We ran r²SCAN on ordered CuIn$_{0.5}$Al$_{0.5}$S$_2$ (space group I$\bar{4}$2m) and found that its powder d$_{eff}$ is 4.92 pm/V, its maximum second-order NLO coefficient d for co-polarized fundamental and SH waves is 6.73 pm/V and its Miller's rule coefficient Δ is 0.024 pm/V. We ran r²SCAN on Al$_2$Mg$_2$BaN$_4$ (space group Cm) and found that its powder d$_{eff}$ is 5.86 pm/V, its maximum second-order NLO coefficient d for co-polarized fundamental and SH waves is 9.15 pm/V and its Miller's rule coefficient Δ is 0.081 pm/V. We ran r²SCAN on Al$_5$Sb$_3$Te$_3$ (space group Pmm2) and found that its powder d$_{eff}$ is 40.5 pm/V, its maximum second-order NLO coefficient d for co-polarized fundamental and SH waves is 59.6 pm/V and its Miller's rule coefficient Δ is 0.096 pm/V. When Ba2TiGe2O8 (space group P4bm) is calculated with r²SCAN, the powder d$_{eff}$ is 3.09 pm/V, the maximum second-order NLO coefficient d for co-polarized fundamental and SH waves is 3.55 pm/V and the Miller's rule coefficient Δ is 0.260 pm/V. When VAg$_3$Se$_4$ (space group P$\bar{4}$3m) is calculated with r²SCAN, the powder d$_{eff}$ is 3.14 pm/V, the maximum second-order NLO coefficient d for co-polarized fundamental and SH waves is 4.28 pm/V, the refr. index is 2.497 and the Miller's rule coefficient Δ is 0.022 pm/V. When AlPS4 (space group P222) is calculated with r²SCAN, the powder d$_{eff}$ is 0.62 pm/V, the maximum second-order NLO coefficient d for co-polarized fundamental and SH waves is 0.84 pm/V and the Miller's rule coefficient Δ is 0.028 pm/V. We ran r²SCAN on Dy3CuGeS7 (space group P63) and found that its powder d$_{eff}$ is 4.32 pm/V, its maximum second-order NLO coefficient d for co-polarized fundamental and SH waves is 5.16 pm/V and its Miller's rule coefficient Δ is 0.019 pm/V. When t-sodium thiophosphate is calculated with r²SCAN, the powder d$_{eff}$ is 7.74 pm/V, the maximum second-order NLO coefficient d for co-polarized fundamental and SH waves is 10.6 pm/V and the Miller's rule coefficient Δ is 0.331 pm/V. We ran r²SCAN on potassium bromate (KBrO$_3$) (space group R3m) and found that its powder d$_{eff}$ is 2.88 pm/V, its maximum second-order NLO coefficient d for co-polarized fundamental and SH waves is 3.71 pm/V and its Miller's rule coefficient Δ is 0.532 pm/V. When SrAg2SiSe2S2 (space group C2) is calculated with r²SCAN, the powder d$_{eff}$ is 6.04 pm/V, the maximum second-order NLO coefficient d for co-polarized fundamental and SH waves is 10.1 pm/V and the Miller's rule coefficient Δ is 0.044 pm/V. When ordered Hg$_{0.25}$Zn$_{0.75}$Te (space group Pmn2$_1$) is calculated with r²SCAN, the powder d$_{eff}$ is 49.7 pm/V, the maximum second-order NLO coefficient d for co-polarized fundamental and SH waves is 103 pm/V and the Miller's rule coefficient Δ is 0.116 pm/V. We ran r²SCAN on Cu2ZnSiS4 (space group Pc) and found that its powder d$_{eff}$ is 10.1 pm/V, its maximum second-order NLO coefficient d for co-polarized fundamental and SH waves is 16.7 pm/V and its Miller's rule coefficient Δ is 0.053 pm/V. When Ag5BiF8 (space group I-4m2) is calculated with r²SCAN, the powder d$_{eff}$ is 1.60 pm/V, the maximum second-order NLO coefficient d for co-polarized fundamental and SH waves is 2.19 pm/V and the Miller's rule coefficient Δ is 0.077 pm/V. When Cs$_2$Sr$_2$C$_3$O$_9$ (space group I2$_1$3) is calculated with r²SCAN, the powder d$_{eff}$ is 0.02 pm/V, the maximum second-order NLO coefficient d for co-polarized fundamental and SH waves is 0.03 pm/V, the refr. index is 1.624 and the Miller's rule coefficient Δ is 0.005 pm/V. We ran r²SCAN on PdBaTeO$_6$ (space group P312) and found that its powder d$_{eff}$ is 7.54 pm/V, its maximum second-order NLO coefficient d for co-polarized fundamental and SH waves is 10.9 pm/V and its Miller's rule coefficient Δ is 0.189 pm/V. We ran r²SCAN on Mo$_2$WSe$_2$S$_4$ (space group P3m1) and found that its powder d$_{eff}$ is 5.51 pm/V, its maximum second-order NLO coefficient d for co-polarized fundamental and SH waves is 8.07 pm/V and its Miller's rule coefficient Δ is 0.005 pm/V. When SeO2 (space group Cc) is calculated with r²SCAN, the powder d$_{eff}$ is 4.53 pm/V, the maximum second-order NLO coefficient d for co-polarized fundamental and SH waves is 10.9 pm/V and the Miller's rule coefficient Δ is 0.287 pm/V. We ran r²SCAN on Hg$_2$NaO$_2$I (space group P6$_2$22) and found that its powder d$_{eff}$ is 0.00 pm/V and its maximum second-order NLO coefficient d for co-polarized fundamental and SH waves is 0.00 pm/V. We ran r²SCAN on ordered Ge$_{0.25}$Si$_{0.75}$ (space group P$\bar{4}$m2) and found that its powder d$_{eff}$ is 1.28 pm/V, its maximum second-order NLO coefficient d for co-polarized fundamental and SH waves is 1.75 pm/V and its Miller's rule coefficient Δ is 0.001 pm/V. We ran r²SCAN on C$_{12}$H$_{24}$CaCl$_2$N$_6$O$_7$ (space group C2) and found that its powder d$_{eff}$ is 0.34 pm/V, its maximum second-order NLO coefficient d for co-polarized fundamental and SH waves is 0.59 pm/V and its Miller's rule coefficient Δ is 0.092 pm/V. We ran r²SCAN on K3Nb(O2)4 (space group I-42m) and found that its powder d$_{eff}$ is 0.51 pm/V, its maximum second-order NLO coefficient d for co-polarized fundamental and SH waves is 0.70 pm/V and its Miller's rule coefficient Δ is 0.111 pm/V. When Zr3WN6 (space group Cmc21) is calculated with r²SCAN, the powder d$_{eff}$ is 21.0 pm/V, the maximum second-order NLO coefficient d for co-polarized fundamental and SH waves is 30.9 pm/V and the Miller's rule coefficient Δ is 0.046 pm/V. When ordered Hg$_{0.5}$Zn$_{0.5}$S (space group Pmc2$_1$) is calculated with r²SCAN, the powder d$_{eff}$ is 19.9 pm/V, the maximum second-order NLO coefficient d for co-polarized fundamental and SH waves is 38.4 pm/V and the Miller's rule coefficient Δ is 0.099 pm/V.